Simulation summary

## r-BN (space group R3m), sheet, 1 layer
LDA results
cleavage energy Ecl: 0.18 J m⁻²

## LiC₁₂ (space group #191), two-dimensional (2D) nanosheet, layer count 1
PBE+D3(BJ) results
cleavage energy Ecl: 0.35 J m⁻²

## ordered WS₁.₅Se₀.₅ (space group #10), two-dimensional (2D) nanosheet, 2-layer slab
PET-OMat-S+D3(BJ) (machine-learned potential) results
cleavage energy Ecl: 0.56 J m⁻²

## rhombohedral antimony(III) selenide (space group #166), two-dimensional (2D) nanosheet, 3-layer slab
PBE+D3(BJ) results
cleavage energy Ecl: 0.42 J m⁻²